Computed values

Task: estimate the r²SCAN result for monoclinic B5Be6CsNa2O15 (space group C2) (at 300 K).
Answer: lattice thermal conductivity 1.7 W/m-K, phonon thermal conductivity of the isotopically pure crystal 1.7 W/m-K, κ_L at 100 nm grain size 1.7 W/m-K, lattice contribution to the thermal diffusivity 0.81 mm²/s and C_V 2.10 MJ/(m³ K)